Calculated properties

At the r²SCAN+rVV10 level, C₃₀H₂₆N₄S₄ (space group P-1) shows an electron DOS effective mass of 5.1 m_e, an electron effective density of states (Nc) at 300 K of 2.9e+20 per cm³, an energy distance from the lowest conduction band to the next of 0.01 eV, a hole effective mass of 5.7 m_e, a m*_DOS,h of 6.5 m_e and a NV (300 K) of 4.1e+20 per cm³.
According to r2SCAN, the platinum gallium silicide Pt₂GaSi (space group Pmmn) has an unscreened Drude plasma energy of 7.21 eV, a minimum unscreened ħω_p over polarizations of 5.78 eV, a lowest plasmon excitation energy of 18.15 eV, a localised surface plasmon Q factor (−ε1/ε2) for 633 nm light of 0.59, a solar energy absorption of an opaque layer of 34 % and a visible light transmittance of a 10 nm film of 35 %.
According to r2SCAN, the La-Rh-Zn compound La₂Rh₂Zn₃ (space group C2/m) has a zinc 3d occupation number per atom of 9.9 and a Zn 3d-band center vs. EF (occupied states) of -7.25 eV.
At the r²SCAN+rVV10 level, PaCl₄F (space group I4/m) shows an E_hull of 23 meV per atom, a cohesive energy per atom of 4.68 eV/atom, a theoretical density of 3.91 g cm⁻³ and a heat of formation with spin-orbit effects included of -2.525 eV/atom.